DFT-r2SCAN run on BeIn2S4 (Fd-3m) finished: magnetic moment = 0.00 μB/formula unit
DFT-r2SCAN run on SmMgCuAs2 (P63mc) (remark: 4f moments left out) finished: magnetic moment = 0.00 μB/formula unit